Calculated properties

Formula & Functional & Remark & Result \\
\hline
Zn(0001) on Nb2O5(111) (B-type pentoxide structure) & r2SCAN+rVV10 with HSE06 band edges & - & electron barrier 0.52 eV \\
amorphous Al0.8Ca0.2O1.4 on top of GaP & r2SCAN with hybrid band edges & a learned potential made the glass; this method failed its lab check & electron barrier 1.882 eV; hole barrier 2.866 eV \\
CuPd(110)/Ta2O5(111) interface & r2SCAN+rVV10 with HSE06 band edges & - & electron barrier 1.35 eV \\
Pa-3 PdAs2(100) on I-42m Cu2WS4(001) & r2SCAN+rVV10 with HSE06 band edges & this method failed a lab check: a barrier's change between two metals on one substrate & electron barrier 0.87 eV; hole barrier 1.43 eV \\
Rh(001)/polar orthorhombic hafnia-type HfO2(210) interface & r2SCAN+rVV10 with HSE06 band edges & - & electron barrier 2.84 eV \\
amorphous Zr0.8Y0.2O1.63N0.18 on top of GaN & r2SCAN with hybrid band edges & a learned potential made the glass; this method failed a lab check: barrier for electrons & electron barrier 1.034 eV \\
Au5Sn/AlN(0001) & r2SCAN with HSE06 band edges & this method failed its lab check & electron barrier 2.36 eV; hole barrier 3.25 eV \\
ZnTe(110) [F-43m] contacted by Nb(110) [Im-3m] & r2SCAN+rVV10 with HSE06 band edges & this method failed a lab check: a barrier's change between two metals on one substrate & electron barrier 0.746 eV; hole barrier 1.29 eV \\